Calculated properties

With DFT (r2SCAN), we obtain for La2LuAlO6 in P21/c, no. 14 a wavenumber of the lowest-lying optical phonon at the Brillouin zone centre (negative if imaginary) of 86.38 cm⁻¹, an average ε∞ of 4.404 and a direction-averaged n(0) of 2.099.
Calculations on NaLiCd2I6 in Cm, no. 8 with DFT (r2SCAN) yield a wavenumber of the lowest-lying optical phonon at the Brillouin zone centre (negative if imaginary) of 20.22 cm⁻¹, an average ε∞ of 3.780 and a direction-averaged n(0) of 1.944.
Calculations on β-cristobalite SiO2 in I-42d with DFT-PBEsol yield a wavenumber of the lowest-lying optical phonon at the Brillouin zone centre (negative if imaginary) of 130.7 cm⁻¹.
Calculations on Zn6STe5 in C222, no. 21 with DFT (r2SCAN) yield a wavenumber of the lowest-lying optical phonon at the Brillouin zone centre (negative if imaginary) of 54.17 cm⁻¹, a mean κ_lat (T = 300 K) of 9.354 W/m-K and a direction-averaged lattice contribution to the thermal conductivity at 300 K with every element isotopically pure of 9.678 W/m-K.
Calculations on Pb3Si5Ge8 in R3m, no. 160 with PET-OMAD-S (machine-learned potential) yield a wavenumber of the lowest-lying optical phonon at the Brillouin zone centre (negative if imaginary) of 14.56 cm⁻¹.
Calculations on Zr2TiPd2In3 in Amm2 with PET-OMat-S (machine-learned potential) yield a wavenumber of the lowest-lying optical phonon at the Brillouin zone centre (negative if imaginary) of 74.78 cm⁻¹.
Calculations on CuHg2AlTeS3 in P1, no. 1 with MACE-MPA-0 (machine-learned potential) yield a wavenumber of the lowest-lying optical phonon at the Brillouin zone centre (negative if imaginary) of 27.28 cm⁻¹.
Calculations on Mg4LaY in F-43m, no. 216 ((110) in-plane biaxial strain of -4.5%, no out-of-plane cell relaxation) with hybrid DFT (HSE06) yield a wavenumber of the lowest-lying optical phonon at the Brillouin zone centre (negative if imaginary) of 66.78 cm⁻¹.
With hybrid DFT (HSE06), we obtain for BeCu2Cl4 in I-42m, no. 121 (P = 8 GPa) a wavenumber of the lowest-lying optical phonon at the Brillouin zone centre (negative if imaginary) of 59.36 cm⁻¹.
With MACE-MPA-0 (machine-learned potential), we obtain for ZrCuIn in F-43m (on the lattice of ZrAuIn) a wavenumber of the lowest-lying optical phonon at the Brillouin zone centre (negative if imaginary) of 113.6 cm⁻¹.
Calculations on YInF4 in C2/c with DFT-PBEsol yield a wavenumber of the lowest-lying optical phonon at the Brillouin zone centre (negative if imaginary) of 38.28 cm⁻¹, an average ε∞ of 2.939 and a direction-averaged n(0) of 1.714.
With PET-MAD-S 1.6 (machine-learned potential), we obtain for CdIn2GeO6 in R-3 a wavenumber of the lowest-lying optical phonon at the Brillouin zone centre (negative if imaginary) of 95.07 cm⁻¹, a mean κ_lat (T = 300 K) of 7.001 W/m-K, a lattice thermal conductivity perpendicular to the c axis at 300 K of 6.877 W/m-K, a c-axis phonon thermal conductivity κph at T = 300 K of 7.248 W/m-K and a direction-averaged lattice contribution to the thermal conductivity at 300 K with every element isotopically pure of 7.039 W/m-K.
With rVV10, we obtain for InGaO3 in Cmc21, no. 36 (uniaxial [100] strain of -1.5%) a wavenumber of the lowest-lying optical phonon at the Brillouin zone centre (negative if imaginary) of 66.36 cm⁻¹.
With DFT (r2SCAN), we obtain for Na5NpO6 in C2/m, no. 12 ((100) plane strained biaxially by +0.75%) a wavenumber of the lowest-lying optical phonon at the Brillouin zone centre (negative if imaginary) of 55.01 cm⁻¹, an average ε∞ of 3.198 and a direction-averaged n(0) of 1.788.
Calculations on Rb2InScS4 in P-3m1, no. 164 with DFT-PBEsol yield a wavenumber of the lowest-lying optical phonon at the Brillouin zone centre (negative if imaginary) of 48.38 cm⁻¹, an average ε∞ of 5.750, a direction-averaged n(0) of 2.398 and an extraordinary minus ordinary refractive index of -0.308.
Calculations on Ca2ScTaO6 in P4/mmm, no. 123 with SOGGA yield a wavenumber of the lowest-lying optical phonon at the Brillouin zone centre (negative if imaginary) of -221.8 cm⁻¹, an average ε∞ of 4.886, a direction-averaged n(0) of 2.210 and an extraordinary minus ordinary refractive index of 0.008.
Calculations on MgNiGa in I4mm with DFT (r2SCAN) yield a wavenumber of the lowest-lying optical phonon at the Brillouin zone centre (negative if imaginary) of 175.0 cm⁻¹.
Calculations on Ba2CrSbO6 in C2/m, no. 12 (lattice fixed to that of Sr2CrSbO6) with PET-OMat-S (machine-learned potential) yield a wavenumber of the lowest-lying optical phonon at the Brillouin zone centre (negative if imaginary) of 134.1 cm⁻¹.
With hybrid DFT (HSE06), we obtain for La2AgIn3 in P3m1 (at 4.5 GPa) a wavenumber of the lowest-lying optical phonon at the Brillouin zone centre (negative if imaginary) of 84.85 cm⁻¹.
With DFT (r2SCAN), we obtain for HfMnAu4 in P4/mmm (at 16 GPa) a wavenumber of the lowest-lying optical phonon at the Brillouin zone centre (negative if imaginary) of 68.54 cm⁻¹.
With HSE06+D3, we obtain for BSH in P21/m, no. 11 a wavenumber of the lowest-lying optical phonon at the Brillouin zone centre (negative if imaginary) of 52.29 cm⁻¹.
Calculations on V2ZrCo3 in P4/mmm, no. 123 with MACE-MPA-0 (machine-learned potential) yield a wavenumber of the lowest-lying optical phonon at the Brillouin zone centre (negative if imaginary) of 71.96 cm⁻¹.
With DFT-PBEsol, we obtain for Cu2InGaTe4 in I-4 a wavenumber of the lowest-lying optical phonon at the Brillouin zone centre (negative if imaginary) of 51.15 cm⁻¹, a mean κ_lat (T = 300 K) of 8.770 W/m-K, a lattice thermal conductivity perpendicular to the c axis at 300 K of 8.926 W/m-K, a c-axis phonon thermal conductivity κph at T = 300 K of 8.458 W/m-K and a direction-averaged lattice contribution to the thermal conductivity at 300 K with every element isotopically pure of 8.915 W/m-K.
With DFT (r2SCAN), we obtain for Al2PAs in P3m1, no. 156 (lattice fixed to that of Ga2PAs) a wavenumber of the lowest-lying optical phonon at the Brillouin zone centre (negative if imaginary) of 50.54 cm⁻¹.